Compound & Space group & Functional & Remark & Result \\
\hline
SrLi2Cu & Cmcm & SOGGA & - & cell volume V (Z = 4) 373.7 Å³ \\
NH4CrCl3 & Cc & r²SCAN+rVV10 & - & cell volume V 987.1 Å³; number of atoms in the cell 72 \\
beta-quartz germania & - & PET-OMat-S (machine-learned potential) & - & cell volume (9 atoms) 151.1 Å³ \\
PbZnSSe & P4/mmm & PET-OMat-S (machine-learned potential) & - & volume of the unit cell (Z = 1) 95.28 Å³ \\
LaRuIn5 & P4/mmm & HISS+SOC & - & unit cell volume (7 atoms) 166.8 Å³ \\
Pd2ZnAl2 & P4/mbm & DFT-r2SCAN & - & volume of the conventional unit cell 150.8 Å³; number of atoms in the cell 10 \\
AuPd & Pmmn & DFT (LDA) & - & unit cell volume (4 atoms) 61.34 Å³; volume per atom 15.33 Å³ \\
wurtzite ZnSe & P63mc & PBE+D3(BJ) & - & cell volume V 90.51 Å³; number of atoms in the cell 4 \\
chromous chloride & I4/mcm & r²SCAN+U+rVV10 & - & unit cell volume 282.4 Å³; number of atoms in the cell 12 \\
δ-Al3Ni2 & P-3m1 & TM & - & unit-cell volume (5 atoms) 66.95 Å³ \\
Mn2FePdNi2 & P3m1 & SOGGA & - & unit-cell volume (6 atoms) 72.20 Å³ \\
tellurium & Pmma & revTPSS & doubtful: it relaxed to a cell whose proportions differ from the given one's by over 8% & conventional cell volume 127.5 Å³; number of atoms in the cell 4 \\
Pt6SiGe3 & C2/m & DFT-PBEsol & - & unit cell volume 312.9 Å³; number of formula units Z 2 \\
K2NaCr3H12 & Pmna & DFT-r2SCAN & - & unit-cell volume 406.8 Å³; number of formula units Z 2 \\
Rb3ZnBr6 & Cmc2_1 & r²SCAN+rVV10 & - & unit cell volume (40 atoms) 1561 Å³ \\
omeiite (OsAs2) & Pnnm & B3LYP & - & unit cell volume 106.0 Å³; number of formula units Z 2 \\